- LuAl2B6 (P6/mmm): DFT-r2SCAN volume of the conventional unit cell 83.16 Å³, number of formula units Z 1
- MgZn$_{3}$F$_{8}$ (#71): SevenNet-l3i5+D3(BJ) (machine-learned potential) volume of the conventional unit cell 282.3 Å³, number of formula units Z 2
- RuSiO$_{6}$ (#147): r2SCAN+U+rVV10 volume of the conventional unit cell (Z = 4) 485.4 Å³
- NaScTe2 (R-3m): MS1 volume of the conventional unit cell (hexagonal axes) 352.3 Å³, number of atoms in the cell 12
- Li$_{9}$Sc$_{26}$Ru$_{18}$ (#8): MS2 volume of the conventional unit cell 1964 Å³, number of formula units Z 2
- LaOs$_{2}$Zn$_{2}$C (#123): optB88-vdW volume of the conventional unit cell (Z = 1) 97.39 Å³
- tantalum(III) nitride (#186): PET-MAD-S 1.6 (machine-learned potential) volume of the conventional unit cell (4 atoms) 51.41 Å³, volume per atom 12.85 Å³
- SnPtS$_{3}$Te (#6): HSE06+D3(BJ) volume of the conventional unit cell 129.0 Å³, number of formula units Z 1
- PbSi7 (R3m): DFT-PBEsol volume of the conventional unit cell (hexagonal axes) 527.0 Å³, number of atoms in the cell 24
- Lu$_{2}$RhNi$_{3}$ (#166): DFT-r2SCAN volume of the conventional unit cell (hexagonal axes, 18 atoms) 270.2 Å³
- Si(BF$_{4}$)$_{2}$F$_{2}$ (#119): DFT-r2SCAN volume of the conventional unit cell (Z = 2) 396.0 Å³
- CoAs (P63/mmc): DFT (LDA) volume of the conventional unit cell (Z = 2) 52.31 Å³
- Ga$_{4}$SeS$_{3}$ (#6): rev-vdW-DF2 volume of the conventional unit cell (8 atoms) 181.4 Å³
- Y$_{6}$ZrTe$_{7}$ (#148): r2SCAN+rVV10 volume of the conventional unit cell (hexagonal axes, 42 atoms) 1192 Å³
- TlAlH4 (C2/c): SevenNet-l3i5 (machine-learned potential) volume of the conventional unit cell 307.3 Å³, number of formula units Z 4
- ScCuS$_{2}$O$_{8}$ (#12): MACE-MPA-0 (machine-learned potential) (remark: doubtful: it relaxed to a cell whose proportions differ from the given one's by over 8%) volume of the conventional unit cell (24 atoms) 392.9 Å³